First-principles data

Mg-Ir-Sn compound Mg3IrSn3 (No. 194); r2SCAN; density of states at the Fermi level with spin-orbit coupling: 0.26 per eV per atom
K2Mn3Br2Cl6 (No. 166); r²SCAN+U+rVV10 shifted to the HSE06 gap; direct-transition absorption onset at α = 1 × 10⁴ cm⁻¹: 5.56 eV; calculated E_onset − Eg: 0.79 eV; direct-transition absorption onset at α = 10 × 10⁴ cm⁻¹: 6.17 eV; linear absorption coefficient (direct transitions, 589 nm): 0.00 per μm; ideal solar cell efficiency η (thickness L = 0.5 μm, direct absorption): 0.0 %
Hg2CuTi-type Mn2CoGe, biaxially strained by -1.5% in the (001) plane; LDA; orbital magnetic moment μL of the most magnetic species: 0.013 μB; E_strain: 2.671 meV atom⁻¹; mean in-plane stress (negative in compression): -2.744 GPa
NiPbH6 (R-3m), +2.4% biaxial strain in the (10-10) plane; HSE06; calculated bandgap energy: 2.91 eV
LiNb3O8 (C2/c); r2SCAN; elastic stiffness C46: 13.6 GPa
Ba2SrCaS4 (P2/m), +2.25% uniaxial strain along [100]; HSE06; wavenumber of the lowest-lying optical phonon at the Brillouin zone centre (negative if imaginary): 67.82 cm-1
SrCaCuGe2Si (Fmmm); r2SCAN; shear modulus μ: 49.1 GPa; Young's modulus: 117 GPa; transverse contraction ratio: 0.19; crystallographic density Dx: 4.54 g/cm^3; bulk modulus of elasticity: 61.2 GPa; universal anisotropy: 0.56
BaPb3S4 (Cmmm); r²SCAN+rVV10; mh* along c: 0.19 m_e; hole effective mass along a: 0.20 m_e; m*h,b: 0.21 m_e
Sb3AsS6 (Cmc21); r²SCAN+rVV10; electron m* (∥ a): 0.51 m_e; conduction-band effective mass along c: 1.0 m_e; b-axis electron effective mass: 3.8 m_e
YSc3Pt2 (Pmc21); r2SCAN; Fermi-level density of states: 0.92 per eV per atom
Ga2Al3N3P2 (No. 160); SevenNet-0 (machine-learned potential); wavenumber of the lowest-lying optical phonon at the Brillouin zone centre (negative if imaginary): 48.14 cm-1
amorphous Si50Y26Sc24 oxide; HSE06 (remark: a learned potential made the glass); calculated band gap including tail states: 5.789 eV
CdInAsS (No. 160), arsenic vacancy; r²SCAN+rVV10 with HSE06 band edges (remark: further charges may be stable); zero-phonon line (ZPL) for hole capture at q = 0: 0.63 eV; Franck–Condon shift for hole capture at charge 0: 0.42 eV; average phonon energy ⟨ħω⟩ for hole trapping at a defect of charge 0: 12 meV; HR factor S, lower limit (h⁺ capture, charge state 0): 34.7; ΔEb (classical, nonradiative hole capture, q = 0): 0.02 eV
Cu2GaAlSe2S2 (No. 5); r²SCAN with spin–orbit coupling; intrinsic Seebeck coefficient at 900 K with DOS scattering: -722 μV/K
Hf2TaS4Se2 (No. 164); vdW-DF-C09; DOS within ~0.4 eV of EF: 0.264 states/eV per atom
Zn4TeSe3 (No. 215), substitutional fluorine impurity at the tellurium site; r²SCAN+rVV10 with HSE06 band edges; (+/−) thermodynamic transition level above the valence band edge: 1.61 eV; (+/−) thermodynamic transition level below the conduction band edge: 0.52 eV
Sr3Rh2P (strontium rhodium phosphide) (No. 167); r2SCAN; unscreened intraband plasma energy: 3.96 eV; lowest principal unscreened plasma frequency: 1.33 eV; energy of the lowest plasmon mode: 8.21 eV; solar energy absorption of an opaque layer: 55 %; daylight transmission at 10 nm thickness: 46 %; width of the hyperbolic region: 1.05 eV
RuAs (Pnma); r2SCAN; total magnetic moment per atom: 0.00 Bohr magnetons per atom
Ag-Ga-Sn compound AgGaSn (No. 8); r2SCAN; unscreened intraband plasma energy: 7.30 eV; lowest principal unscreened plasma frequency: 6.31 eV; energy of the lowest plasmon mode: 11.85 eV; −ε1/ε2 at 633 nm: 1.1; solar energy absorption of an opaque layer: 19 %; daylight transmission at 10 nm thickness: 13 %
Np(BH4)4 (No. 137); r²SCAN+rVV10; energy above the convex hull: 51 meV atom⁻¹; E_coh per atom: 3.39 eV/atom; crystallographic density Dx: 2.37 g/cm^3; SOC-corrected formation energy: -0.177 eV/atom [measured: density 2.23 g/cm³]
HgCd2O3 (mercury cadmium oxide) (No. 166), native oxygen interstitial, at the chemical potentials of the host's decomposition phases; r²SCAN with HSE06 band edges; formation energy at the VBM for charge state 0: 2.33 eV; formation energy at the VBM for charge state -1: 3.89 eV; formation energy at the VBM for charge state -2: 5.46 eV
C15H17N3O4 (No. 2); r²SCAN+rVV10; shortest H–N distance: 1.02 Å; shortest H–O distance: 1.03 Å; shortest C–H distance: 1.08 Å; shortest C–O distance: 1.23 Å; shortest C–N distance: 1.32 Å; smallest carbon–carbon separation d_min: 1.34 Å
Li3Sc3ZrS8 (lithium scandium zirconium sulfide) (No. 166); r2SCAN; energy above the convex hull: 5 meV atom⁻¹; E_coh per atom: 5.05 eV/atom; crystallographic density Dx: 2.90 g/cm^3
Nb3Pd (Pm-3n); r2SCAN; total magnetic moment per atom: 0.00 Bohr magnetons per atom
C5H15NO6P2 (No. 2); r²SCAN+rVV10; calculated bandgap energy: 6.72 eV
Sr2MgZn2Sn2(PO4)4 (No. 1), Sn-119 Mossbauer data; r2SCAN; average Mössbauer isomer shift (IS) referenced to CaSnO3 or SnO2: 3.22 mm/s
Li2CaNpBr8 (P-1); r²SCAN+rVV10; total magnetic moment per atom: 0.25 Bohr magnetons per atom
Ni2Al2Si (Pmmn); r2SCAN; resistivity–mean free path product along the worst axis: 20.7 ×10⁻¹⁶ Ω m²
CdSnS2 (cadmium tin sulfide) (No. 186); HSE06; calculated minimum direct energy gap: 2.093 eV
La2SiO5 (No. 15), substitutional zirconium impurity at the lanthanum site, 8f site at (0.15, 0.12, 0.83); HSE06; (+/0) thermodynamic transition level above the valence band edge: 5.40 eV; (+/0) thermodynamic transition level below the conduction band edge: 0.89 eV
Ba3As2O8 (R-3m); r2SCAN; wavenumber of the lowest-lying optical phonon at the Brillouin zone centre (negative if imaginary): 49.69 cm-1; average high-frequency dielectric constant: 3.288; orientationally averaged refractive index in the long-wavelength limit: 1.813; birefringence Δn (ne − no): 0.017
Ba-Sr-Ga compound BaSr2Ga4 (No. 71), (013) surface, outermost layer half a plane of Ba, subsurface Ga; r2SCAN; specific surface energy: 0.76 J m-2